DFT results

Crystal & Symmetry & Case & Theory & Remark & Result \\
\hline
CdHgS2 & Pna2_1 & +1.5% biaxial strain in the (001) plane & mTASK & - & direction-averaged hole mass mh (harmonic mean) 0.359 m0 \\
WGeO4 & Pnna & - & TASK & doubtful & direction-averaged hole mass mh (harmonic mean) 3.659 m0 \\
C8H14O4 & P1 & -1% biaxial strain in the (010) plane & r2SCAN+D3(BJ) & doubtful & direction-averaged hole mass mh (harmonic mean) 4.076 m0 \\
CsLaS2 & R-3m & +0.8% biaxial strain in the (11-20) plane & PBEsol & doubtful & direction-averaged hole mass mh (harmonic mean) 0.768 m0 \\
Be2CdZn3Te6 & P3m1 & - & PBEsol & - & direction-averaged hole mass mh (harmonic mean) 0.327 m0; polycrystalline shear modulus in the Voigt-Reuss-Hill approximation 24.68 GPa; Young's modulus (Voigt–Reuss–Hill average) 63.73 GPa; single-crystal elastic constant C11 85.21 GPa; single-crystal elastic constant C12 32.53 GPa \\
Na2HfCl2Br4 & C2/m & - & r2SCAN & doubtful & direction-averaged hole mass mh (harmonic mean) 2.786 m0 \\
NaSr2RbCl6 & R3 & - & r2SCAN & doubtful & direction-averaged hole mass mh (harmonic mean) 4.361 m0 \\
MgGa2Se2S2 & C2 & - & PBEsol & doubtful & direction-averaged hole mass mh (harmonic mean) 0.464 m0 \\